First-principles data

PdP8 in C2/m by r2SCAN+rVV10 → density ρ 3.41 g/cc, energy above the lowest-energy combination of other phases 79 meV per atom, cohesive energy Ec 3.73 eV per atom
hexagonal TlPdGd in P-62m by DFT-r2SCAN → highest magnetic moment on any atom 7.14 μB, net magnetization 1.28 T, absolute value of the spin polarization at EF 13 %, energy change from FM to the most stable non-FM ordering 3 meV per magnetic atom